Calculated properties

We ran rev-vdW-DF2 on YHCl₂ [P6₃/mmc] and found that its calculated band gap of the free-standing monolayer is 4.44 eV.

We ran r²SCAN+rVV10 on Ge₇Sb₂Se₁₀ [Cm] and found that its calculated band gap of the free-standing monolayer is 0.40 eV.